First-principles data

- CrGa15Cu16Se24S8 (space group #1): r²SCAN formation energy -0.6 eV per atom
- CuAsN2 (space group I-42d): PET-OMAD-S (machine-learned potential) formation energy 0.4 eV per atom
- PbLiNaGeBr3Cl3 (space group #146), superlattice, 1/1 stacking: PBEsol+D3(BJ) (remark: doubtful: it includes the strain energy of another functional's geometry) formation energy -1.3 eV per atom
- NiGa2Se4 (space group I-42m): HSE formation energy -0.7 eV per atom
- NbSe5 (space group #63): rVV10 formation energy -0.4 eV per atom
- NpYSr2O6 (space group #14): r²SCAN formation energy -3.5 eV per atom
- Ba2Pd12P7 (space group P-3): r²SCAN formation energy -0.6 eV per atom
- Os2CoF12 (space group #2): r²SCAN+U+rVV10 formation energy -2.1 eV per atom
- GaInPd2Ba (space group #129): r²SCAN formation energy -0.7 eV per atom
- Ga3PAsSb (space group #156): GGA-PBEsol formation energy -0.2 eV per atom
- CoLa3 (space group #62): r²SCAN formation energy 0.0 eV per atom
- Cu3V (space group #225): OFR2 formation energy 0.2 eV per atom
- BiAlZn2O6 (space group #146): r²SCAN formation energy -1.8 eV per atom
- Pt6IrRh2 (space group #2): r²SCAN formation energy 0.0 eV per atom
- PaScRb2S4 (space group #10): r²SCAN+rVV10 formation energy -1.9 eV per atom
- La2ScAlO6 (space group P21/c): r²SCAN formation energy -3.7 eV per atom